compound & space group & method & result \\
\hline
trigonal C3 Si1 V1 W1 & P3m1 & DFT (r2SCAN) & volume of the conventional unit cell 69.08 Å³; number of formula units Z 1 \\
orthorhombic Ba2 In2 O5 & Pbam & r²SCAN+U & volume of the conventional unit cell 294.5 Å³; number of atoms in the cell 18 \\
hexagonal Cu1 Ga1 In2 O5 & P-6m2 & DFT (r2SCAN) & volume of the conventional unit cell (Z = 1) 112.3 Å³ \\
rhombohedral Ga1 O3 Ti1 & R3c & DFT (PBEsol) & volume of the conventional unit cell (hexagonal axes) 306.3 Å³; number of formula units Z 6 \\
PtSiS3 & C2/m & SCAN+rVV10 & volume of the conventional unit cell (Z = 4) 418.0 Å³ \\
trigonal Al6 C6 Ca1 Mg2 & P-31m & r²SCAN+D4 & volume of the conventional unit cell (15 atoms) 178.0 Å³; volume per atom 11.87 Å³ \\
monoclinic Pd1 Sn1 Te2 & P21/m & PET-OMAD-S (machine-learned potential) & volume of the conventional unit cell (Z = 2) 216.3 Å³; volume per atom 27.04 Å³ \\
RuO2 & P42/mnm & CHGNet 0.3.0 (machine-learned potential) & volume of the conventional unit cell (Z = 2) 64.56 Å³ \\
cubic Cl3 Fe1 & Pm-3m & DFT (PBEsol) & volume of the conventional unit cell (Z = 1) 102.8 Å³ \\
tetragonal Ba1 N5 Ta2 Y1 & P4/mmm & DFT (r2SCAN) & volume of the conventional unit cell 125.9 Å³; number of atoms in the cell 9 \\
tetragonal Al1 Hf2 Ta1 & P4/mmm & DFT (PBEsol) & volume of the conventional unit cell 75.15 Å³; number of atoms in the cell 4 \\
monoclinic O13 Pb4 Sn2 Te1 Ti1 & P21 & r²SCANh & volume of the conventional unit cell 581.7 Å³; number of formula units Z 2; volume per atom 13.85 Å³ \\
tetragonal Al2 As4 Cd1 In4 Se4 & I-4m2 & r²SCAN+rVV10 & volume of the conventional unit cell (30 atoms) 821.7 Å³; volume per atom 27.39 Å³ \\
RaGa2Br6 & R3 & PET-MAD-S 1.6+D3(BJ) (machine-learned potential) & volume of the conventional unit cell (hexagonal axes) 954.7 Å³; number of formula units Z 3 \\
tetragonal Sn1 V8 & I4/mmm & PET-OMat-S (machine-learned potential) & volume of the conventional unit cell (18 atoms) 259.4 Å³ \\
Au2CuSn3 & R-3c & PET-MAD-S 1.6 (machine-learned potential) & volume of the conventional unit cell (hexagonal axes, 36 atoms) 778.7 Å³ \\
orthorhombic N4 P2 S1 Si1 & Pnma & r²SCAN+rVV10 & volume of the conventional unit cell 341.8 Å³; number of formula units Z 4 \\
hexagonal Li1 Mg1 Sb1 & P63mc & PET-OMat-S (machine-learned potential) & volume of the conventional unit cell 147.8 Å³; number of formula units Z 2 \\
rhombohedral ordered Sn0.75Si0.25O2 & R-3 & DFT (PBE) & volume of the conventional unit cell (hexagonal axes, 36 atoms) 375.9 Å³; volume per atom 10.44 Å³ \\
trigonal Ag2 La1 Si2 Sr1 & P-3m1 & hybrid DFT (HSE06) & volume of the conventional unit cell (6 atoms) 146.8 Å³; volume per atom 24.47 Å³ \\
YCuAl & C2/m & MACE-MPA-0 (machine-learned potential) & volume of the conventional unit cell 234.3 Å³; number of atoms in the cell 12 \\
KAsSe2 & Cc & r²SCANh & volume of the conventional unit cell (32 atoms) 1025 Å³; volume per atom 32.02 Å³ \\
orthorhombic Cu1 In2 Mn1 S4 & Fmm2 & MACE-MPA-0 (machine-learned potential) & volume of the conventional unit cell 740.4 Å³; number of formula units Z 4; volume per atom 23.14 Å³ \\
tetragonal B4 Pa1 & P4/mbm & DFT (r2SCAN) & volume of the conventional unit cell (20 atoms) 201.8 Å³ \\